Simulation summary

Compound; Symmetry; Theory; Total spin moment [μB per formula unit]
trigonal Sr₃Au₂O₄; P-3m1; r2SCAN; 0.00